Calculated properties

Formula & Symmetry & Method & Result \\
\hline
Mg2La2Bi2O & I4/mmm & DFT (PBEsol) & volume of the unit cell 335.3 Å³; number of atoms in the cell 14; volume per atom 23.95 Å³ \\
rubidium hafnium bismuth sulfide Rb3HfBiS2 & Imm2 & r²SCAN+rVV10 & conventional cell volume 521.1 Å³; number of atoms in the cell 14; volume per atom 37.22 Å³ \\